Calculated properties

Within r²SCAN with HSE06 band edges, a hafnium-site vacancy in hafnium zirconium oxide Hf<sub>7</sub>ZrO<sub>16</sub> (#2) (Wyckoff 2i, x = 0.33, y = 0.09, z = 0.97, growth conditions giving the defect its lowest formation energy) is found to have an E<sub>form</sub> at the VBM (q = +2) of 5.50 eV, an E<sub>form</sub> at the VBM (q = 0) of 6.48 eV, an E<sub>form</sub> at the VBM (q = -1) of 8.30 eV, an E<sub>form</sub> at the VBM (q = -2) of 10.42 eV, an E<sub>form</sub> at the VBM (q = -3) of 11.85 eV and an E<sub>form</sub> at the VBM (q = -4) of 13.85 eV.